Calculations on Mo2BC (space group Cmcm) with DFT (PBEsol) yield a magnetic moment per formula unit of 0.00 μB.

Calculations on AgCuHgSiS4 (space group Pc, no. 7) with r2SCAN+rVV10 yield a magnetic moment per formula unit of 0.00 μB.

Calculations on Co2SbP (space group Pmmn, no. 59) with r2SCAN meta-GGA yield a magnetic moment per formula unit of 0.00 μB.

Calculations on tristrontium aluminate (Sr3Al2O6) (space group R-3, no. 148) with r2SCAN+rVV10 yield a magnetic moment per formula unit of 0.00 μB.

Calculations on BePdS2 (space group P42/mmc, no. 131) with HSE06 hybrid DFT yield a magnetic moment per formula unit of 0.00 μB.

Calculations on copper molybdate (CuMoO4) (space group Cmcm, no. 63) with TASK (remark: other calculations of this phase find no net moment) yield a magnetic moment per formula unit of 1.00 μB.

With HSE06 hybrid DFT, we obtain for Re4Fe2PtCo3 (space group P4mm, no. 99) (remark: another spin order may be lower) a magnetic moment per formula unit of 11.75 μB.

With r2SCAN meta-GGA, we obtain for Sr7Ag2Al12O24 (space group R3m, no. 160) a magnetic moment per formula unit of 0.00 μB.

Calculations on Pm8Al3N6 (space group P21/m, no. 11) with r2SCAN meta-GGA (remark: 4f moments left out) yield a magnetic moment per formula unit of 0.00 μB.

With optB86b-vdW+SOC, we obtain for ThCr2Si2-type NpCo2Si2 (remark: not the ground state) a magnetic moment per formula unit of 3.25 μB.

With r2SCAN meta-GGA, we obtain for Cr2VO6 (space group P42/mnm, no. 136) a magnetic moment per formula unit of 5.00 μB.

Calculations on TiFe2Co5 (space group I4/mmm, no. 139) with r2SCAN meta-GGA yield a magnetic moment per formula unit of 13.45 μB.

Calculations on CsSb3Te2 (space group P-3m1, no. 164) with r2SCAN+rVV10 yield a magnetic moment per formula unit of 0.00 μB.

With r2SCAN meta-GGA, we obtain for Ca2Mg2Hg (space group I4/mmm) a magnetic moment per formula unit of 0.00 μB.

Calculations on K2Te3 (space group Immm) with r2SCAN meta-GGA yield a magnetic moment per formula unit of 0.00 μB.

With PBE+U, we obtain for Sb2VMoO8 (space group Pc, no. 7) (remark: another spin order may be lower) a magnetic moment per formula unit of 3.0 μB.

With HSEsol, we obtain for TmAgSn2Te4 (space group Cmmm) (remark: 4f moments left out) a magnetic moment per formula unit of 0.00 μB.

With HSE06 hybrid DFT, we obtain for Ag2Ni5 (space group I4/mmm) (remark: doubtful: the cell isn't fully relaxed; another spin order may be lower) a magnetic moment per formula unit of 4.34 μB.

With DFT (PBE), we obtain for La3V2B3C3 (space group P63/m, no. 176) a magnetic moment per formula unit of 0.00 μB.

With HSE06 hybrid DFT, we obtain for AsN9 (space group P21/c, no. 14) a magnetic moment per formula unit of 0.00 μB.

Calculations on LiIrAl2 (space group Fm-3m, no. 225) with DFT (PBE) yield a magnetic moment per formula unit of 0.00 μB.

Calculations on U8TiSb8Te7 (space group I4mm, no. 107) with r2SCAN+rVV10 (remark: the magnetic order is undecided) yield a magnetic moment per formula unit of 27.21 μB.

With r2SCAN+D4, we obtain for LiRhP2O7 (space group P21) a magnetic moment per formula unit of 0.00 μB.

Calculations on YFe11Al (space group P4/nmm, no. 129) with r2SCAN meta-GGA yield a magnetic moment per formula unit of 29.15 μB.